First-principles data

rhombohedral LuCo₃ (space group R3̄m) was studied in r2SCAN, where its density ρ equals 10.42 g/cm³ and its cohesive energy of the solid equals 4.79 eV per atom.
Within r2SCAN, monoclinic Cs₂GeSe₃ (space group C2/m) is found to have a density ρ of 4.11 g/cm³ and a cohesive energy of the solid of 3.21 eV per atom. In experiments on Cs2GeSe3 (monoclinic), the density is 4.248 g/cm³ (X-ray density).
PbSn2 (space group Fm-3m) (on the lattice of PtSn2) was studied in PBE+SOC (remark: doubtful), where its electronic DOS in a window of about ±0.2 eV centered on the Fermi energy equals 0.384 states/eV per atom.
hexagonal Y₃AuAl₅ (space group P6̄2m) was studied in r2SCAN, where its density ρ equals 5.29 g/cm³, its energy above the convex hull of competing phases equals 28 meV/atom, its cohesive energy of the solid equals 4.40 eV per atom and its electronic density of states at the Fermi level N(E_F) equals 0.33 per eV per atom.
GaAl2P3 (space group I-4m2) (-0.8% uniaxial strain along [001]) was studied in PBE0@PBE (remark: doubtful: the k-mesh, or the interpolation on it, may be too coarse), where its calculated minimum vertical band gap equals 3.136 eV.
tetragonal KTlCl₄ (space group I4₁/a) was studied in HSE06, where its calculated minimum direct band gap equals 3.51 eV.
a 3% tensile-strained Br/Si₅/H film with a sheet hole concentration of 2.4 × 10¹³ cm⁻² was studied in VASP (PBE, rigid bands), where its electric-field-induced band gap shift equals 19 meV and its capacitance equivalent thickness equals 1.56 nm.
orthorhombic K₂Se₃ (space group Pnma) was studied in r2SCAN, where its density ρ equals 3.38 g/cm³, its energy above the convex hull of competing phases equals -28 meV/atom and its cohesive energy of the solid equals 2.81 eV per atom. Experiment gives K2Se3 (Cmc21) a density of 3.31 g/cm³ (directly measured, not X-ray density).
w-BN (space group P6₃mc) (-0.8% biaxial strain parallel to (112̄0)) was studied in PBEsol, where its CBM effective mass equals 0.41 m0.
the (010) orthorhombic NbW₂MoSi₈ surface (space group Cmmm) (7.9 Å thick film) was studied in PBE, where its electronic DOS in a window of about ±0.2 eV centered on the Fermi energy equals 0.513 states/eV per atom.
tetragonal LiTlMgTe₂ (space group I4̄m2) was studied in HSEsol, where its formation energy equals -0.8 eV per atom.
tetragonal YSc₂NbN₄ (space group I4/mmm) was studied in r2SCAN, where its modulus of rigidity (G) equals 162 GPa and its Young modulus equals 393 GPa.